tetragonal NdAgSb2 in P4/nmm, tetragonal, wavelength: 633, thickness: 10 / r2SCAN+rVV10 / least plasma energy over polarisations 1.67 eV / ratio of the second-greatest to the greatest of the three principal plasma energies 1 / reflectance at 633 nm 46 % / plasmonic quality −ε1/ε2 at 633 nm 0.00 / lightness L* 73 / redness a* 1
NaAlGeSe4 in I222 / r2SCAN+rVV10 / static permittivity 10.4
ZnFe3O4 in C2/c / PBE+U / net moment 0.00 μB per atom
Na6As2S7 in R3 / DFT (r2SCAN) / density 2.48 g/cm³ / energy above competing phases 18 meV/atom / cohesive energy 3.14 eV/atom
LiMoN2 in R3m / vdW-DF3-opt2 / net moment 0.00 μB per atom
orthorhombic CrSnO(BO3) in Pnma, orthorhombic / DFT (r2SCAN) / density 4.87 g/cm³ / energy above competing phases -15 meV/atom / cohesive energy 5.69 eV/atom
monoclinic In3Ga2AlN6 in Cm, monoclinic, Ge(Ga) center (site 1 of 2), 1 in 6 / DFT (r2SCAN) / lattice constant a 12.31 Å / lattice constant b 3.334 Å / lattice constant c 8.037 Å / mean distance from the doped site to its 4 nearest neighbours 1.908 Å / change in volume per atom 0.445 %
tetragonal V4Al in I4/m, tetragonal / DFT (r2SCAN) / energy of formation -0.21 eV per atom
cubic magnesium germanide, at 1.5 GPa / DFT (PBEsol) / bulk modulus 59 GPa [observed: Mg2Ge (Fm-3m) at ambient pressure: bulk modulus = 54.6 GPa (Voigt average from measured stiffnesses)]
monoclinic LiV2O4 in Cm, monoclinic / DFT (r2SCAN) / density 4.00 g/cm³ / cohesive energy 5.74 eV/atom
cubic lithium indium oxide in Fd-3m, cubic / DFT (r2SCAN) / theoretical least direct gap 3.09 eV
orthorhombic potassium dihydrogen vanadate in Fdd2, orthorhombic / DFT (r2SCAN) / theoretical least direct gap 4.09 eV